Computed values

| formula | symmetry | functional | result |
|---|---|---|---|
| K2NbCl2Br4 | C2/m | r²SCAN | conventional cell volume (18 atoms) 544.7 Å³; volume per atom 30.26 Å³ |
| NaGaTe2 | I-42d, tetragonal | PBEsol | volume of the unit cell 529.4 Å³; number of atoms in the cell 16 |